DFT results

With r2SCAN with HSE06 band edges, we obtain for Si on Al's site in AlV3O9 (space group C2/c) (remark: further charges may be stable) a zero phonon line (hole capture at charge 0) of 3.04 eV, a relaxation energy (hole capture at charge 0) of 0.50 eV, a mean phonon energy (hole capture at charge 0) of 101 meV, a lower bound on the Huang Rhys factor (hole capture at charge 0) of 5.0, a classical barrier to nonradiative capture (hole capture at charge 0) of 3.21 eV and an emission peak if radiative (hole capture at charge 0) of 2.54 eV.
With r2SCAN+rVV10 with HSE06 band edges, we obtain for F on the Se site in ordered MgTe0.5Se0.5 (space group #8) (site 2a at 0.93 0 0.29) a zero phonon line (hole capture at charge 0) of 2.20 eV, a relaxation energy (hole capture at charge 0) of 1.21 eV, a mean phonon energy (hole capture at charge 0) of 22 meV, a lower bound on the Huang Rhys factor (hole capture at charge 0) of 55.7, a classical barrier to nonradiative capture (hole capture at charge 0) of 0.20 eV and an emission peak if radiative (hole capture at charge 0) of 0.99 eV.
Calculations on a vacant S site in monoclinic NaSbS2 (space group #15) with r2SCAN with HSE06 band edges yield a zero phonon line (electron capture at charge +2) of 1.24 eV, a relaxation energy (electron capture at charge +2) of 0.49 eV, a mean phonon energy (electron capture at charge +2) of 15 meV, a lower bound on the Huang Rhys factor (electron capture at charge +2) of 31.9, a classical barrier to nonradiative capture (electron capture at charge +2) of 0.28 eV and an emission peak if radiative (electron capture at charge +2) of 0.75 eV.
Calculations on a vacant O site in YLa3O6 (space group #206) with DD-RSH-CAM (remark: further charges may be stable) yield a zero phonon line (hole capture at charge +1) of 3.82 eV, a relaxation energy (hole capture at charge +1) of 0.85 eV, a mean phonon energy (hole capture at charge +1) of 52 meV, a lower bound on the Huang Rhys factor (hole capture at charge +1) of 16.2, a classical barrier to nonradiative capture (hole capture at charge +1) of 2.59 eV and an emission peak if radiative (hole capture at charge +1) of 2.97 eV.